Computed values

Calculations on zinc-blende magnesium selenide (+1.2% equibiaxial strain in (001)) with PET-OMAD-S (machine-learned potential) yield a cell volume per atom of 26.3 Å3/atom. Calculations on GaNbO4 (I-4) with PET-MAD-S 1.6 (machine-learned potential) yield a θD from elastic constants of 228.2 K. Calculations on electrons in Rb3MgH5 (I4/mcm) with r2SCAN+SOC yield a S (900 K, doping 1e+18 cm⁻³) of -719 μV/K, a S (900 K, doping 1e+19 cm⁻³) of -521 μV/K, a S (900 K, doping 1e+20 cm⁻³) of -324 μV/K and a S (900 K, doping 1e+21 cm⁻³) of -140 μV/K. Calculations on Ca2ZrTiO6 (C2/m) with HSE06+BSE yield an electron–hole binding energy of the lowest direct excitonic state of 0.625 eV and an index of refraction at 589 nm (excitons included) of 2.282. Calculations on MgCaSe₂ (P4/mmm, #123) (-1% equibiaxial strain in (100)) with r²SCAN yield a strain energy per atom of 1.890 meV/atom and an average in-plane stress (tensile positive) of -1.258 GPa. With r²SCAN, we obtain for NpAgKS₃ (Cmcm, #63) a centroid of the occupied Np 5f PDOS (E_VBM = 0) of -0.80 eV, a per-atom electron population of the occupied S(3p) states of 4.7 and a centroid of the occupied S 3p PDOS (E_VBM = 0) of -2.30 eV. With r²SCAN, we obtain for Ga₂In₂Au₄Sr₃ (P3̄m1, #164) a gallium electric field gradient (Vzz) of 11.8 ×10²¹ V/m², a (Vxx − Vyy)/Vzz at the Ga site of 0.00, a magnitude of the Ga quadrupole coupling constant of 48.7 MHz and a highest-frequency Ga NQR line of 24.3 MHz. Calculations on VScLiCl₆ (P3̄1c, #163) with r2SCAN+U yield a per-atom electron population of the occupied Sc(3d) states of 1.5, a per-atom electron population of the occupied V(3d) states of 3.6, a centroid of the occupied V 3d PDOS (E_VBM = 0) of -0.88 eV, a per-atom electron population of the occupied Cl(3p) states of 5.5 and a centroid of the occupied Cl 3p PDOS (E_VBM = 0) of -3.59 eV. Calculations on W₃V₂O₁₄ (P2/c, #13) with r2SCAN+U yield a r2SCAN+U BTE 4ph share of heat-carrying phonon scattering at T = 300 K of 8.7 %. With HSE, we obtain for Ag₂EuSrAs₂ (P3̄m1, #164) a calculated smallest direct band-gap energy Eg,dir of 0.13 eV. With r2SCAN with HSE06 band edges, we obtain for a Si monovacancy in Ge₃Si₁₃ (P1, #1) (1a position with (x, y, z) = (0.5, 0.56, 0.81)) (remark: further charges may be stable) a charge-state transition level (-1/0) referenced to the VBM of 0.70 eV and a charge-state transition level (-1/0) under the CBM of 0.40 eV. With r²SCAN, we obtain for In₄AuCa (Pmma, #51) an electronic density of states at the Fermi level N(EF) of 0.39 per eV per atom.